We ran r²SCAN+U on PbFe2F8 (space group I-42m) and found that its volume of the conventional unit cell is 296.6 Å³ and its number of atoms in the cell is 22.
We ran r2SCAN on W2MoCrN4 (space group P-62m) (remark: doubtful) and found that its unit cell volume is 232.2 Å³, its number of atoms in the cell is 24 and its volume per atom is 9.676 Å³.
We ran r2SCAN on SbIn3Te6 (space group P21/m) and found that its unit cell volume (20 atoms) is 717.4 Å³.
When ZnSe (space group P63/mmc) is calculated with PET-OMat-S (machine-learned potential), the unit cell volume (Z = 2) is 78.21 Å³.
When SnWMoS6 (space group Cm) is calculated with r²SCAN+D3(BJ), the unit cell volume is 353.2 Å³, the number of atoms in the cell is 18 and the volume per atom is 19.62 Å³.
We ran r2SCAN on Zr2TiGe2 (space group P4/mbm) and found that its conventional cell volume is 184.5 Å³ and its number of atoms in the cell is 10.
When SnSTe (space group F-43m) is calculated with CHGNet 0.3.0 (machine-learned potential), the cell volume is 1541 Å³ and the number of formula units Z is 16.
When Ni5Sn (space group Cmmm) is calculated with HISS (remark: doubtful: the cell isn't fully relaxed), the cell volume is 156.1 Å³, the number of formula units Z is 2 and the volume per atom is 13.01 Å³.
When CoZnSi (space group P21/m) is calculated with MACE-MPA-0 (machine-learned potential), the unit cell volume (Z = 2) is 84.04 Å³.
When Cs4Tl2O (space group R-3m) is calculated with r2SCAN, the unit cell volume (hexagonal axes, Z = 9) is 2615 Å³.
When K5IO6 (space group C2/m) is calculated with r2SCAN, the unit cell volume (Z = 2) is 413.0 Å³.
We ran TM on tetragonal perovskite KNbO3 and found that its cell volume is 65.14 Å³ and its number of atoms in the cell is 5.
We ran r2SCAN on BaGa3SbO5 (space group Imma) and found that its volume of the conventional unit cell (40 atoms) is 702.4 Å³.
We ran PBEsol on LiTiPtGa (space group P4/nmm) and found that its unit-cell volume (Z = 2) is 117.7 Å³.
We ran r²SCANh on LaTa3O9 (space group Pnma) and found that its volume of the unit cell is 630.2 Å³ and its number of formula units Z is 4.
When Pb4Se3Te (space group C2/m) is calculated with PBEsol, the conventional cell volume is 473.6 Å³ and the number of formula units Z is 2.
When BaCo2HfO6 (space group R-3c) is calculated with PBE+U, the unit cell volume (hexagonal axes, Z = 6) is 949.2 Å³.
We ran r2SCAN on PdNiGe2 (space group Pmn21) and found that its volume of the unit cell (Z = 2) is 118.4 Å³.
When Ti2Nb3C (space group P-1) is calculated with r2SCAN, the volume of the unit cell is 1125 Å³ and the number of formula units Z is 12.
We ran HSE06 on LiSbAs2 (space group I-42d) and found that its unit-cell volume (16 atoms) is 420.2 Å³.
When LiAlC (space group F-43m) is calculated with PBEsol, the unit cell volume (Z = 4) is 116.9 Å³.
When LaSnSb2 (space group P4/mmm) is calculated with r²SCAN+rVV10, the unit cell volume is 111.4 Å³ and the number of formula units Z is 1.
We ran rev-vdW-DF2 on YI2 (space group I4/mmm) and found that its cell volume is 197.1 Å³ and its number of atoms in the cell is 6.
We ran HSE06+D3(BJ) on Zr3SeTe5 (space group P3m1) and found that its conventional cell volume is 244.2 Å³, its number of formula units Z is 1 and its volume per atom is 27.14 Å³.
We ran PBE on Ag3HBr2 (space group P-3m1) and found that its conventional cell volume is 118.0 Å³, its number of formula units Z is 1 and its volume per atom is 19.67 Å³.
When Ge4SSe3 (space group Cmc21) is calculated with r²SCAN+rVV10, the unit cell volume is 737.5 Å³ and the number of formula units Z is 4.
We ran PET-OMat-S (machine-learned potential) on NaCrTe2 (space group P-3m1) and found that its volume of the unit cell is 106.0 Å³ and its number of atoms in the cell is 4.
When Rb4AgInH8 (space group Cmmm) is calculated with PBE, the unit-cell volume (Z = 2) is 668.6 Å³ and the volume per atom is 23.88 Å³.
We ran MACE-MPA-0 (machine-learned potential) on DyHf2Zr (space group Pmm2) and found that its volume of the unit cell (Z = 1) is 97.27 Å³.
When Mo (space group Im-3m) is calculated with LDA, the volume of the unit cell (2 atoms) is 30.12 Å³.
We ran r²SCAN+D3(BJ) on C4H7I2NS2 (space group Cc) and found that its volume of the conventional unit cell is 953.1 Å³, its number of formula units Z is 4 and its volume per atom is 14.89 Å³.
When RbAlS2 (space group C2/c) is calculated with PBE, the volume of the unit cell is 478.2 Å³, the number of formula units Z is 4 and the volume per atom is 29.89 Å³.